orthorhombic intermetallic Mn2CoSn3 (space group Cmmm) was studied in r²SCAN, where its unit-cell volume (Z = 2) equals 231.1 Å³. Within r²SCAN, monoclinic zirconyl sulfate (space group C2/c) is found to have a unit-cell volume (Z = 4) of 387.2 Å³ and a volume per atom of 13.83 Å³. Within GAM, tetragonal barium tin oxide (Ba3SnO4) (space group I4/mmm) is found to have a unit-cell volume (Z = 2) of 340.3 Å³ and a volume per atom of 21.27 Å³. Within HSE06, Ta2VSi2 (space group P4/mbm) is found to have a unit-cell volume (Z = 2) of 147.3 Å³. monoclinic Li3Tl3Cu2In2S10 (space group C2) was studied in r²SCAN, where its unit-cell volume (40 atoms) equals 908.8 Å³. Within PBE, LiNbO3-type lithium tantalate is found to have a unit-cell volume (hexagonal axes, Z = 6) of 325.0 Å³ and a volume per atom of 10.83 Å³. Within HSE06, hexagonal zirconium sulfide (Zr2S) (space group P63/mmc) is found to have a unit-cell volume (Z = 2) of 120.8 Å³ and a volume per atom of 20.13 Å³. Within r²SCAN, monoclinic potassium lithium silver fluoride (KLiAgF6) (space group C2) is found to have a unit-cell volume of 279.2 Å³ and a number of atoms in the cell of 18. Cd2Ga2O5 (space group R3m) was studied in r²SCAN, where its unit-cell volume (hexagonal axes) equals 341.6 Å³ and its number of atoms in the cell equals 27. Within r2SCAN+U, orthorhombic manganese(II) tetrafluoroborate (space group Pnma) is found to have a unit-cell volume of 504.7 Å³ and a number of atoms in the cell of 44. rhombohedral Bi2SeS2 (space group R-3m) was studied in r2SCAN+rVV10, where its unit-cell volume (hexagonal axes, 15 atoms) equals 407.2 Å³ and its volume per atom equals 27.15 Å³. cubic sodium hydride (space group Fm-3m) was studied in PBEsol, where its unit-cell volume equals 110.0 Å³ and its number of formula units Z equals 4. Within r²SCAN, orthorhombic barium rhodium boride (Ba2Rh5B4) (space group Fmmm) is found to have a unit-cell volume of 662.2 Å³, a number of formula units Z of 4 and a volume per atom of 15.05 Å³. rhombohedral FrIBrCl (space group R3m) was studied in PBEsol, where its unit-cell volume (hexagonal axes) equals 450.9 Å³, its number of atoms in the cell equals 12 and its volume per atom equals 37.58 Å³. monoclinic intermetallic CaMn2Bi2 (space group P21/m) was studied in SevenNet-l3i5 (machine-learned potential) (remark: not the ground state), where its unit-cell volume equals 254.4 Å³, its number of atoms in the cell equals 10 and its volume per atom equals 25.44 Å³. monoclinic WTlOIBr3 (space group Cm) was studied in r2SCAN+rVV10, where its unit-cell volume (14 atoms) equals 380.1 Å³ and its volume per atom equals 27.15 Å³. Ga2B3N3P2 (space group I-4m2) was studied in PBEsol, where its unit-cell volume equals 200.1 Å³ and its number of atoms in the cell equals 20. tetragonal lithium magnesium vanadium fluoride (LiMgVF6) (space group P42nm) was studied in r2SCAN+U, where its unit-cell volume equals 194.0 Å³ and its number of formula units Z equals 2. Within r²SCAN, rhombohedral intermetallic BaCu2Sn (space group R-3m) is found to have a unit-cell volume (hexagonal axes) of 298.2 Å³, a number of formula units Z of 3 and a volume per atom of 24.85 Å³. Within PBE, orthorhombic intermetallic MoAg (space group Cmmm) is found to have a unit-cell volume of 65.71 Å³ and a number of formula units Z of 2. Within r²SCAN, rhombohedral titanium gallium carbide (Ti5Ga2C3) (space group R-3m) is found to have a unit-cell volume (hexagonal axes, Z = 3) of 388.2 Å³ and a volume per atom of 12.94 Å³. Within LDA, Cu3Au-type PtCu3 is found to have a unit-cell volume of 47.87 Å³, a number of atoms in the cell of 4 and a volume per atom of 11.97 Å³. Within PBEsol, orthorhombic tantalum arsenide (Ta3As5) (space group Pmmm) is found to have a unit-cell volume (8 atoms) of 135.0 Å³. Within r²SCAN, orthorhombic intermetallic Ta6PdSn (space group Pmma) is found to have a unit-cell volume (16 atoms) of 289.8 Å³.